DFT results

We ran r2SCANh on SrZn7Si8Sb4As12 in P1 (treated as non-magnetic) and found that its formation energy per atom is -0.22 eV per atom.
We ran r²SCAN on Ni2PdSi in Cmcm and found that its formation energy per atom is -0.45 eV per atom.